| Formula | Space group | Functional | Result |
|---|---|---|---|
| CmAlH6 | R-3m | r2SCAN | hole eff. mass (ab plane) 0.68 m_0; m*h,∥c 3.0 m_0 |
| leucophanite (BeCaNaSi2O6F) | - | r2SCAN | hole effective mass along the b axis 5.4 m_0; hole effective mass along the a axis 8.1 m_0 |